{"formula": "Co2HfIn", "sg": "P4/mmm, No. 123", "xc": "DFT (r2SCAN)", "field gradient Vzz (Co) [×10²¹ V/m²]": -2.70, "field gradient's asymmetry (Co)": 0.00, "quadrupole coupling size (Co) [MHz]": 27.4, "highest NQR line (Co) [MHz]": 5.87, "field gradient Vzz (Hf) [×10²¹ V/m²]": 9.25, "field gradient's asymmetry (Hf)": 0.00}
{"formula": "C26H34Cl4NOPPd", "sg": "P1, No. 1", "xc": "r²SCAN+rVV10", "field gradient Vzz (O) [×10²¹ V/m²]": 15.2, "field gradient's asymmetry (O)": 0.58, "quadrupole coupling size (O) [MHz]": 9.41, "highest NQR line (O) [MHz]": 2.67}
{"formula": "CsErSe2", "sg": "R-3m, No. 166", "xc": "r²SCAN+rVV10", "field gradient Vzz (Cs) [×10²¹ V/m²]": -16.0, "field gradient's asymmetry (Cs)": 0.00, "quadrupole coupling size (Cs) [MHz]": 1.33, "highest NQR line (Cs) [MHz]": 0.284, "field gradient Vzz (Se) [×10²¹ V/m²]": -0.63, "field gradient's asymmetry (Se)": 0.00}
{"formula": "Mn2Pt3Cu3", "sg": "Pmmm", "xc": "DFT (r2SCAN)", "field gradient Vzz (Mn) [×10²¹ V/m²]": 2.22, "field gradient's asymmetry (Mn)": 0.51, "quadrupole coupling size (Mn) [MHz]": 17.7, "highest NQR line (Mn) [MHz]": 5.08}
{"formula": "TaNbRhIr", "sg": "I-4m2, No. 119", "xc": "DFT (r2SCAN)", "field gradient Vzz (Rh) [×10²¹ V/m²]": 3.74, "field gradient's asymmetry (Rh)": 0.00}
{"formula": "ScAg4In", "sg": "P6/mmm, No. 191", "xc": "DFT (r2SCAN)", "field gradient Vzz (In) [×10²¹ V/m²]": -14.6, "field gradient's asymmetry (In)": 0.00, "quadrupole coupling size (In) [MHz]": 272, "highest NQR line (In) [MHz]": 45.3}
{"formula": "La2Mg3In4", "sg": "Cmce, No. 64", "xc": "DFT (r2SCAN)", "field gradient Vzz (La) [×10²¹ V/m²]": 7.06, "field gradient's asymmetry (La)": 0.17, "quadrupole coupling size (La) [MHz]": 35.1, "highest NQR line (La) [MHz]": 7.51}
{"formula": "Y2RhAl4Ge2", "sg": "I4/mmm, No. 139", "xc": "DFT (r2SCAN)", "field gradient Vzz (Y) [×10²¹ V/m²]": 0.27, "field gradient's asymmetry (Y)": 0.00, "field gradient Vzz (Rh) [×10²¹ V/m²]": 3.51, "field gradient's asymmetry (Rh)": 0.00, "field gradient Vzz (Al) [×10²¹ V/m²]": 3.99, "field gradient's asymmetry (Al)": 0.93}